Simulation summary

We ran PBEsol+DMFT on Mg$_3$Pt$_6$CoNi$_2$ (C2/m) and found that its Sommerfeld parameter γ is 93.79 mJ/(mol K²). We ran PBEsol+DMFT on TaMoC$_2$ (P$\bar{6}$m2) ((1+1) SL) and found that its Sommerfeld parameter γ is 5.228 mJ/(mol K²). We ran PBEsol+DMFT on manganese tetraboride (MnB4) (Immm) (+1.5% isotropic strain within the (001) plane) and found that its Sommerfeld parameter γ is 10.810 mJ/(mol K²). We ran PBEsol+DMFT on V$_5$Si (Cmmm) (under 4.5 GPa pressure) and found that its Sommerfeld parameter γ is 17.388 mJ/(mol K²).